Simulation summary

According to r2SCAN+rVV10, MgHfTe3 (#70) has a net magnetic moment of 0.00 μB per formula unit.

At the r2SCAN level, MnNiCu2 (#139) shows a net magnetic moment of 4.39 μB per formula unit.

At the r2SCAN level, MnFeAl4 (#123) shows a net magnetic moment of 0.00 μB per formula unit.

At the r2SCAN level, LaInSb2 (#141) shows a net magnetic moment of 0.00 μB per formula unit.

At the r2SCAN+rVV10 level, SbBO4 (#82) shows a net magnetic moment of 0.00 μB per formula unit.

According to r2SCAN+rVV10, Cs2CoFeSe4 (#70) has a net magnetic moment of 0.00 μB per formula unit.

According to r2SCAN+rVV10, HgBeO2 (#122) has a net magnetic moment of 0.00 μB per formula unit.

According to r2SCAN, La4AsTe3 (#194) has a net magnetic moment of 0.00 μB per formula unit.

At the PBEsol+SOC level, V2TiMoS8 (#25) (remark: another spin order may be lower) shows a net magnetic moment of 1.18 μB per formula unit.

At the r2SCAN+U level, CoGa2TeO6 (#15) shows a net magnetic moment of 0.00 μB per formula unit.

According to r2SCAN, Np2O2Se (P-3m1) has a net magnetic moment of 0.00 μB per formula unit.

According to PBEsol, Pb2V3O8 (#12) (remark: another spin order may be lower) has a net magnetic moment of 3.00 μB per formula unit.